Simulation summary

## orthorhombic NaAcTc2O6 [No. 51]
r²SCAN+rVV10 results
net magnetic moment: 0.00 μB per formula unit

## monoclinic Na2Zn2C12O12·2H2O [No. 14]
r²SCAN results
net magnetic moment: 0.00 μB per formula unit